Computed values

Cd₂SnGeP₄ (space group I4̄) / r2SCAN+rVV10 / net magnetic moment per formula unit 0.00 μB
PtCu (space group Fd3̄m) / r²SCAN / net magnetic moment per formula unit 0.00 μB
TiCo₅ (space group F4̄3m) / LAK (remark: doubtful; another spin order may be lower) / net magnetic moment per formula unit 8.17 μB
Gd2Sc2OsCl4 (space group Cc) / r²SCAN / net magnetic moment per formula unit 0.00 μB
orthorhombic CuGeO₃ / r2SCAN+U / net magnetic moment per formula unit 0.00 μB
PbTiO₃ (space group R3̄) / r2SCAN+rVV10 / net magnetic moment per formula unit 0.00 μB
ZnPd(CN)₄ (space group I4̄m2) / r²SCAN / net magnetic moment per formula unit 0.00 μB
SnSe₃ (space group P2₁/m) / r2SCAN+rVV10 / net magnetic moment per formula unit 0.00 μB
Zr5CuSb3 (space group P63/mcm) / r²SCAN / net magnetic moment per formula unit 0.00 μB
Ni₇Ag (space group Fm3̄m) / PBEsol+SOC (remark: another spin order may be lower) / net magnetic moment per formula unit 3.89 μB
Ga8Si (space group P21/c) / r²SCAN / net magnetic moment per formula unit 0.00 μB
fayalite (Fe₂SiO₄) / revPBE (remark: in its own antiferromagnetic order) / net magnetic moment per formula unit 0.00 μB
LiGd6ZnAl2 (space group Cmm2) / GGA-PBE / net magnetic moment per formula unit 47.58 μB
InNbMo₂S₆ (space group P6̄2m) / r2SCAN+rVV10 / net magnetic moment per formula unit 0.00 μB
LaCe₃Ac₂N₆ (space group C2/m) / r²SCAN / net magnetic moment per formula unit 0.00 μB
KCdP (space group Pnma) / HSE06+D3 / net magnetic moment per formula unit 0.00 μB